r2SCAN predicts that AgOsO3 in Pnma, #62 has a density of 10.17 g/cm³, an energy above competing phases of 103 meV/atom and a cohesive energy of 4.65 eV/atom. PBEsol gives L10 AuCu a density of states within about 0.2 eV of the Fermi level of 0.311 states/eV per atom, a mean Fermi velocity of 10.82 10⁵ m/s, a Drude plasma energy (mean over directions) of 8.364 eV, a Drude plasma energy (in the basal plane) of 8.353 eV, a Drude plasma energy (along c) of 8.388 eV and a resistivity times mean free path, ρλ (mean over directions) of 8.027 10⁻¹⁶ Ω m². PBEsol gives TiMo3 in P4/mmm, #123 a density of 9.155 g/cm³, a mean distance to the nearest neighbour of 2.704 Å, a lattice constant a of 4.415 Å, a lattice constant c of 3.123 Å and a mean distance from the Ti site to its 8 nearest neighbours of 2.704 Å. r2SCAN+rVV10 predicts that RaAgO2 in Cmcm, #63 has a magnetic moment of 0.0 μB/atom. r2SCAN gives YReIr in Imma, #74 (non-spin-polarized) a density of 14.19 g/cm³, a cohesive energy of 6.82 eV/atom and a states at Fermi level of 0.85 per eV per atom. rev-vdW-DF2 predicts that Ga2AsSeBr in Pmn2_1, #31 has a barrier to sliding of 1.68 meV/Å² and a barrier to sliding, at the harder gap if there are two of 1.68 meV/Å². r2SCAN predicts that KSrSb in P4/nmm, #129 has a density of 3.67 g/cm³, an energy above competing phases of 78 meV/atom and a cohesive energy of 2.64 eV/atom. PBE predicts that MoCr3O8 in P2/m (remark: doubtful: it includes the strain energy of another functional's geometry) has a formation energy of -1.9 eV/atom.